First-principles data

| Formula | Space group | Functional | Result |
|---|---|---|---|
| PbSn4Te5 | I4/mmm | HSE06 | computed direct band gap 0.409 eV |
| L12 Pt$_{3}$Sc | Pm$\bar{3}$m | WC | computed electronic band gap 0.00 eV |